Computed values

DFT-r2SCAN run on HfZr2NiRu2Al3 (Amm2, #38) finished: Hf 5d projected DOS at the Fermi level (states/eV per Hf atom) = 0.59, Zr 4d projected DOS at the Fermi level (states/eV per Zr atom) = 0.65, Ni 3d projected DOS at the Fermi level (states/eV per Ni atom) = 0.49, Ru 4d projected DOS at the Fermi level (states/eV per Ru atom) = 0.56, Al 3p projected DOS at the Fermi level (states/eV per Al atom) = 0.48
DFT-r2SCAN run on Hf3Rh2Pd2 (C2/m, #12) finished: Hf 5d projected DOS at the Fermi level (states/eV per Hf atom) = 0.56, Rh 4d projected DOS at the Fermi level (states/eV per Rh atom) = 0.32, Pd 4d projected DOS at the Fermi level (states/eV per Pd atom) = 0.15